## BaBi(BF4)F6 in Pnma
r2SCAN results
volumetric mass density: 4.22 g/cm³

## CrFe3As3 in P2_1/m
r²SCAN+rVV10 results
volumetric mass density: 7.22 g/cm³
energy above the convex hull of competing phases: 84 meV atom⁻¹
cohesive energy (E_coh): 4.07 eV atom⁻¹
electronic DOS g(E_F): 0.51 per eV per atom

## PuPd2Si2 in I4/mmm
PBEsol results
volumetric mass density: 10.28 g/cm³
average nearest-neighbor distance: 2.526 Å
lattice parameter along the a axis: 4.022 Å
cell parameter along the c axis: 10.25 Å
mean bond length between the Pd site and its 4 nearest neighbours: 2.449 Å

## MoNbS2Se2 in P-6m2
rVV10 results
volumetric mass density: 5.508 g/cm³
average nearest-neighbor distance: 2.536 Å
lattice parameter along the a axis: 3.366 Å
cell parameter along the c axis: 12.62 Å
mean bond length between the Nb site and its 6 nearest neighbours: 2.503 Å

## amorphous Si0.62Mg0.38O0.572N0.699
r²SCAN+rVV10 results
remark: a learned potential made the glass
specific mass: 2.91 g/cm³

## LaCu3O6 in Cccm
r2SCAN results
volumetric mass density: 5.09 g/cm³
energy above the convex hull of competing phases: 121 meV atom⁻¹
cohesive energy (E_coh): 4.60 eV atom⁻¹

## HfTa2Sn3 in Amm2
r2SCAN results
volumetric mass density: 11.94 g/cm³
energy above the convex hull of competing phases: 84 meV atom⁻¹
cohesive energy (E_coh): 5.43 eV atom⁻¹
electronic DOS g(E_F): 0.42 per eV per atom

## SnGeS2SeTe in P1
r²SCAN+D3(BJ) results
volumetric mass density: 5.105 g/cm³
average nearest-neighbor distance: 2.501 Å
lattice parameter along the a axis: 7.110 Å
length of lattice vector b: 7.211 Å
cell parameter along the c axis: 7.544 Å
average bond length from Ge to its 6 closest atoms: 2.660 Å